MoW₃V₂O₁₇ in #2
functional: r2SCAN meta-GGA
cell volume (Z = 2): 638.5 Å³

TiIrPtAu in Pmmm
functional: DFT-LDA
unit cell volume: 59.22 Å³
number of formula units Z: 1

SrPtO3 in Cmcm
functional: r2SCAN meta-GGA
unit cell volume (Z = 4): 249.1 Å³

HgAg₂Cl₄ in #65
functional: r2SCAN+rVV10
volume of the conventional unit cell: 328.9 Å³
number of formula units Z: 2
volume per atom: 23.49 Å³

PdMoHf₂ in #225
functional: r2SCAN meta-GGA
unit-cell volume: 285.4 Å³
number of formula units Z: 4

Ti₃Mg₂Lu₂CaO₁₂ in #142
functional: r2SCAN meta-GGA
volume of the unit cell: 1899 Å³
number of formula units Z: 8

Cd₂Pb₈SeS₅Te₄ in #8
functional: SevenNet-0 (machine-learned potential)
unit cell volume: 1174 Å³
number of formula units Z: 2

Mo₆SbS₈ in #148
functional: PET-OMAD-S (machine-learned potential)
unit cell volume (hexagonal axes, Z = 3): 795.3 Å³

VBGe₂ in #156
functional: SCAN
unit cell volume (Z = 1): 60.02 Å³
volume per atom: 15.01 Å³

Mg8Zn2S8TeSe in Cm
functional: DFT (PBEsol)
unit cell volume: 923.7 Å³
number of formula units Z: 2

ZnPd₉Ta₂ in #123
functional: r2SCAN meta-GGA
volume of the conventional unit cell (Z = 1): 180.0 Å³
volume per atom: 15.00 Å³

Ni₂GeSi in #4
functional: r2SCAN meta-GGA
cell volume V: 95.62 Å³
number of formula units Z: 2

HfMnBi₂O₆ in #146
functional: r2SCAN+U
volume of the conventional unit cell (hexagonal axes): 423.3 Å³
number of formula units Z: 3

ZrAgZn2 in Fm-3m
functional: rSCAN
volume of the unit cell: 264.9 Å³
number of formula units Z: 4

Nb₄BAs₃ in #194
functional: DFT (PBEsol)
volume of the conventional unit cell: 253.4 Å³
number of atoms in the cell: 16
volume per atom: 15.84 Å³

Ni₄Hf₃Sb₄ in #215
functional: r2SCAN meta-GGA
unit cell volume: 218.6 Å³
number of formula units Z: 1